crystal  space group  system  theory  remark  result  expt.
tungsten digermanide  Pnma  electron carriers  HSE06 with spin–orbit coupling  -  Seebeck coefficient S at T = 900 K and doping concentration 1e+18 cm⁻³ 6 μV/K; Seebeck coefficient S at T = 900 K and doping concentration 1e+19 cm⁻³ 5 μV/K; Seebeck coefficient S at T = 900 K and doping concentration 1e+20 cm⁻³ -1 μV/K; Seebeck coefficient S at T = 900 K and doping concentration 1e+21 cm⁻³ -51 μV/K  -
HoAuSn  F-43m  -  DFT-r2SCAN  without LO-TO splitting  highest phonon wavenumber at q = 0 (without LO–TO splitting) 138 cm-1  -
film of SiGe(110) on CuInS₂(110)  -  -  r²SCAN+rVV10 with HSE06 band edges  -  valence band step from CuInS₂ to SiGe 0.924 eV; conduction band step from CuInS₂ to SiGe 0.744 eV  -
gallium nitride  -  V_Ga center, under the most favorable growth conditions for the defect  r²SCAN with HSE06 band edges  -  ΔH_f (E_F = E_VBM + E_g/2) 7.10 eV  -
KScSe₂  R3̄m  -  r²SCAN+rVV10  -  m_e* 0.72 m_0  -
praseodymium indate  Pnma  Oᵢ center  DFT-HSE06  4f levels left out  (0/+) thermodynamic transition level above the valence band edge 0.51 eV; (0/+) thermodynamic transition level below the conduction band edge 3.70 eV; (2-/0) thermodynamic transition level above the valence band edge 2.28 eV; (2-/0) thermodynamic transition level below the conduction band edge 1.93 eV  -
hafnium titanate  P2/c  Al_Hf center  r²SCAN with HSE06 band edges  further charges may be stable  E_ZPL (electron capture, initial charge 0) 3.95 eV; relaxation energy for electron capture in charge state 0 1.21 eV; mean phonon energy of the q → q − 1 electron-capture transition with q = 0 57 meV; S (Huang–Rhys, lower bound) for e⁻ capture at q = 0 21.3; classical activation energy for non-radiative electron capture by a centre of charge 0 1.54 eV; photoluminescence peak energy for radiative recombination of a conduction-band electron with the defect in charge state 0 2.73 eV  -
yttrium tantalate  P2₁/c  electron carriers  r²SCAN with spin–orbit coupling  -  Seebeck coefficient S at T = 900 K and doping concentration 1e+18 cm⁻³ -662 μV/K; Seebeck coefficient S at T = 900 K and doping concentration 1e+19 cm⁻³ -464 μV/K; Seebeck coefficient S at T = 900 K and doping concentration 1e+20 cm⁻³ -268 μV/K; Seebeck coefficient S at T = 900 K and doping concentration 1e+21 cm⁻³ -84 μV/K  -
SrIrPdSi₂  I4̄m2  -  DFT-r2SCAN  -  ρλ along the worst axis 18.5 ×10⁻¹⁶ Ω m²  -
Sr₂Mg₄Zn₃Ga  P4̄m2  -  DFT-r2SCAN  -  Sr 4d PDOS at E_F (states/eV/Sr atom) 1.12; Zn 3d PDOS at E_F (states/eV/Zn atom) 0.005; Ga 4s PDOS at E_F (states/eV/Ga atom) 0.049; Ga 4p PDOS at E_F (states/eV/Ga atom) 0.69  -
film of rhombohedral Al₂O₃(011̄2) on SnO₂(100), fit 2  -  -  r²SCAN+rVV10 with HSE06 band edges  -  valence band step from SnO₂ to Al₂O₃ -0.715 eV; conduction band step from SnO₂ to Al₂O₃ 4.63 eV  -
tetragonal barium titanate  P4mm  (110) in-plane biaxial strain of -1.6%  SOGGA  -  energy relative to the unstrained structure 6.563 meV atom⁻¹; average in-plane stress (tensile positive) -5.110 GPa  -
FrCuPuTe₃  Cmcm  -  r²SCAN+rVV10  -  modulus of the Pu atomic spin moment with SO coupling 4.35 μ_B  -
Mo(S₀.₈₈₅₅Se₀.₁₁₄₅)₂  R3m  randomly mixed alloy  DFT-HSE06  -  theoretical band gap including spin-orbit coupling 1.43 eV; lowest direct bandgap E_g^dir at the computed k-points 2.11 eV; theoretical bowing parameter b of the energy gap -0.08 eV  -
CuBr(100)/AlAs(100) interface, fit 2  -  -  r²SCAN+rVV10  -  minimum film–substrate interatomic distance 2.28 Å  -
CrB-type NbB  Cmcm  (131) surface  r²SCAN+rVV10  -  workfunction 3.60 eV  NbB (Cmcm): work function = 3.61 eV (298 K)
Re₂SbO₆  C2/c  electron carriers  HSE06 with spin–orbit coupling  -  peak relaxation-time-normalized power factor at 300 K 0.21 ×10¹⁰ W/(m K² s); peak relaxation-time-normalized power factor at 600 K 0.50 ×10¹⁰ W/(m K² s); peak relaxation-time-normalized power factor at 900 K 0.32 ×10¹⁰ W/(m K² s)  -
copper tungsten sulfide  P4̄2m  -  r²SCAN+rVV10 and r²SCAN  signs depend on the cell's orientation  piezoelectric tensor component e14 0.03 C/m²; piezoelectric tensor component e36 0.08 C/m²  -
CaZn₂Sb₂  P3̄m1  Sb_Zn center  r²SCAN+rVV10 with HSE06 band edges  further charges may be stable  E_ZPL (electron capture, initial charge 0) 0.26 eV; relaxation energy for electron capture in charge state 0 0.23 eV; mean phonon energy of the q → q − 1 electron-capture transition with q = 0 9 meV; S (Huang–Rhys, lower bound) for e⁻ capture at q = 0 25.3; classical activation energy for non-radiative electron capture by a centre of charge 0 0.00 eV  -
La₅YN₄  C2/m  -  DFT-HSE06  -  theoretical E_g 0.00 eV  -
anglesite (lead sulfate)  -  (101) face, Pb-terminated, with 2 O beneath  DFT-r2SCAN  -  tensile surface stress τ averaged over in-plane directions 0.2 N/m  -
Ag₃Cd  Pm3̄m  at the lattice parameters of Ag₃In  DFT-r2SCAN  doubtful  ⟨v_F⟩ 13.21 10⁵ m/s  -
Nd₂YIn₃O₉  P6₃cm  -  r²SCAN+rVV10  -  calculated density 6.56 g/cc; decomposition energy ΔE_d (compound minus competing phases) 14 meV atom⁻¹  -
C₂H₁₀Ce₂F₁₀N₂  C2/c  neutral V_N center, at the N-rich extreme  r²SCAN+rVV10  -  formation energy before geometry optimization 9.62 eV  -
Tl₂HgGeTe₄  I4̄2m  -  r²SCAN with spin–orbit coupling  The undoped crystal's own electrons and holes change the coefficient by 10 μV/K or more up to 10¹⁹ per cm³ at 300 K, up to 10²⁰ at 600 K and up to 10²⁰ at 900 K, and the second set's often at heavier doping and lower temperature too. Those values, of which some even have their sign reversed, hang on the gap, and on giving electrons and holes the same relaxation time. r2SCAN usually makes a gap too narrow. HSE06 gives these bands a gap of 0.32 eV  σ_aa/τ at zero doping and T = 300 K 0.27 ×10¹⁸ per Ω m s; σ_aa/τ at zero doping and T = 600 K 1.8 ×10¹⁸ per Ω m s; σ_aa/τ at zero doping and T = 900 K 4.2 ×10¹⁸ per Ω m s; ratio of c-axis electrical conductivity to relaxation time at 300 K without doping 0.23 ×10¹⁸ per Ω m s; ratio of c-axis electrical conductivity to relaxation time at 600 K without doping 1.6 ×10¹⁸ per Ω m s; ratio of c-axis electrical conductivity to relaxation time at 900 K without doping 4.1 ×10¹⁸ per Ω m s  -
Zr₃B₄  Immm  -  DFT-r2SCAN  -  total magnetic moment per atom 0.03 μ_B/atom  -
BaPt₆Al₁₂  R3̄m  -  DFT-r2SCAN  -  ρλ along the worst axis 79.6 ×10⁻¹⁶ Ω m²  -
YCo₃B₂  P6/mmm  -  DFT-r2SCAN  -  density of states at the Fermi level 0.32 per eV per atom  -
Bi₂Sn₃Te₆  R3̄m  -  Boltzmann equation in the hybrid HSE06+D3  relaxed again to a volume 9% smaller than its try's  κ_C/(κ_P + κ_C) at 300 K (phonon BTE, HSE06) 16.09 %; phonon ⟨Γ/ω⟩ at 300 K (HSE06, BTE) 2.20 %  -
Hf₂CuGa₃  Cm  -  DFT-r2SCAN  -  number of 5d electrons per hafnium atom in filled states 3.1; E_F-referenced center of mass of the occupied Hf 5d partial DOS -2.28 eV; number of 3d electrons per copper atom in filled states 9.6; E_F-referenced center of mass of the occupied Cu 3d partial DOS -3.70 eV; number of 4s electrons per gallium atom in filled states 1.0; E_F-referenced center of mass of the occupied Ga 4s partial DOS -7.39 eV  -
Ti₃MoGa₂C₂  P3m1  -  DFT-r2SCAN  -  interband part of Im ε(ω) at a photon energy of 3 eV 17; interband part of Im ε(ω) at a photon energy of 5 eV 14  -
ZnMo₂O₇  P2₁  Al_Zn center, under the most favorable growth conditions for the defect  r²SCAN with HSE06 band edges  further charges may be stable  defect formation energy at the valence band maximum (q = +1) -2.49 eV; defect formation energy at the valence band maximum (q = 0) 1.00 eV  -